Compound; Space group; Case; Functional; Remark; Substitution energy E_sub [eV]
Zr2MoRh; P4/mmm; point defect Pb(Mo), 1 in 8; HSE06; doubtful: it includes the strain energy of another functional's geometry; -0.3
beta-CuCNS; P63mc; vanadium-for-Cu substitution, 1 in 8; MACE-MPA-0 (machine-learned potential); -; 0.4
AlB2-type ZrB2; -; point defect Au(Zr), 1 in 8; r2SCAN+SOC; -; 6.6
MgV2HfO6; R3; point defect Sb(Hf), 1 in 4; GGA-PBEsol; doubtful: the cell isn't fully relaxed; 7.0
Au12CuIn3; P4/mmm; Pb substituting for In (site 1 of 2), 1 in 6; HSE06; -; 1.0
Hf3NbAl2C2; P3m1; Pb substituting for Al (next to 6 Al, 3 Hf and 3 Nb), 1 in 8; PET-OMat-S (machine-learned potential); -; 0.6
FeB; Cmcm; Be substituting for Fe, 1 in 12; r²SCAN; -; 1.0
TiV3C2P2; P3m1; point defect S(P) (next to 3 Ti and 3 V), 1 in 8; r²SCAN; -; -0.5